compound	symmetry	system	functional	remark	result
ordered Hf₀.₅Ti₀.₅O₂	P1̄, No. 2	vacancy on the O sublattice (V(O)), 2i position, fractional coordinates 0.29, 0.04, 0.38	r2SCAN with HSE06 band edges	further charges may be stable	double donor level (+1/+2) above Ev 3.44 eV; double donor level (+1/+2) below Ec 1.48 eV; donor level (0/+1) above Ev 3.70 eV; donor ionization energy (0/+1) 1.21 eV
YSi3	I4/mmm	-	r2SCAN	-	volume per atom 17.7 Å³ per atom
potassium lanthanum sulfide (KLaS₂)	R3̄m, No. 166	-	PBEsol, at the ground state's structure	-	estimated energy separation from the Ce³⁺ 5d state to the conduction band minimum 0.13 eV
AgTa₃V₂O₁₃	P1, No. 1	-	r2SCAN+rVV10	-	computed band gap 2.53 eV
Sr₃InRhO₆	R3̄c, No. 167	absolute temperature 300 K	r2SCAN	-	phonon frequency below which 50% of the heat is carried 68 1/cm; phonon frequency below which 90% of the heat is carried 188 1/cm
La₂Ni₃Ge	P6̄m2, No. 187	-	r2SCAN	the magnetic order is undecided	magnetization M 0.08 μB/atom
C₁₂H₁₃CsO₉	P1̄, No. 2	-	r2SCAN+rVV10	-	nearest-neighbour H–O distance 0.97 Å; nearest-neighbour H–C distance 1.08 Å; nearest-neighbour C–O distance 1.22 Å; nearest-neighbour Cs–O distance 2.90 Å
Y₆Ge₂As₃Se	C2/m, No. 12	-	r2SCAN	-	DOS(EF) 0.29 per eV per atom
amorphous La2Sr2O5 on 4H-SiC	-	-	r2SCAN	a learned potential made the glass	density of the insulating layer 4.97 g/cm^3; insulator's high-frequency relative permittivity ε∞ 3.60
Zr₂RuAl₃	R3̄m, No. 166	-	r2SCAN	-	resistivity ρ at 300 K 46.5 μΩ·cm
ordered Hg₀.₅Cd₀.₅Te₀.₂₅Se₀.₇₅	C2, No. 5	-	r2SCAN+rVV10	-	crystal density 6.83 g/cm^3; decomposition energy (negative if stable) 35 meV/atom; E_coh 2.28 eV per atom
La6Al2GeS14	P3	-	r2SCAN	-	ab-plane effective electron mass 6.2 m0; electron mass parallel to the c-axis 1.1 m0
SiO2	C2	-2.4% biaxial strain in the (010) plane	Tersoff (force field)	-	lowest zone-center optical phonon frequency (negative if imaginary) 59.09 1/cm
Ba₂ZnTaO₆	Fm3̄m, No. 225	-	r2SCAN	-	magnitude of the spin contribution to the oxygen magnetic moment in the presence of SOC 0.00 μB; net spin moment with SOC 0.00 μB per formula unit
CsHgCl₃	P3₂, No. 145	-	r2SCAN+rVV10	-	second-order elastic constant C15 -3.4 GPa
half-Heusler magnesium silver antimonide	-	-	r2SCAN	-	K0 66 GPa
HfPd₂Bi	P4/mmm, No. 123	-	r2SCAN	-	(ρλ)_max (worst transport axis) 22.2 ×10⁻¹⁶ Ω m²
Ba₈As₅I	I4̄, No. 82	-	r2SCAN+rVV10	-	in-plane (ab) hole effective mass 1.3 m0; hole effective mass along c 0.57 m0
TiTaO₄	I4₁md, No. 109	-	r2SCAN+U	-	√⟨u_c²⟩ of Ti at 298 K 0.061 Å; rms displacement of Ti perpendicular to c at 298 K 0.067 Å; √⟨u_c²⟩ of Ta at 298 K 0.060 Å; rms displacement of Ta perpendicular to c at 298 K 0.064 Å; √⟨u_c²⟩ of O at 298 K 0.069 Å; rms displacement of O perpendicular to c at 298 K 0.076 Å
tungsten trioxide (WO₃)	P2₁/c, No. 14	Fe in an interstitial position (Feᵢ)	r2SCAN with HSE06 band edges	further charges may be stable	transition level (+3/+4) above Ev 0.88 eV; transition level (+3/+4) below Ec 2.20 eV; triple donor level (+2/+3) above Ev 2.52 eV; triple donor level (+2/+3) below Ec 0.57 eV; double donor level (+1/+2) above Ev 2.77 eV; double donor level (+1/+2) below Ec 0.32 eV
Rb₃AuGe₄	Pmmn, No. 59	absolute temperature 300 K	r2SCAN	-	cutoff frequency for 50% of the phonon heat transport in 100 nm grains 25 1/cm; cutoff frequency for 90% of the phonon heat transport in 100 nm grains 59 1/cm
AgCoRhF₆	P312, No. 149	-	r2SCAN+U	-	ab-plane effective electron mass 4.7 m0; electron mass parallel to the c-axis 2.6 m0
TiNiSn(110)/MgTi₂O₅(001)	-	-	r2SCAN+rVV10	-	ideal work of separation (W_sep) 1.80 J m-2; minimum atom–atom distance between film and substrate 1.89 Å; interface dipole potential 0.40 eV
Na2HgGeSe4	I-4	(112) surface	r2SCAN	-	surface energy 0.28 J m-2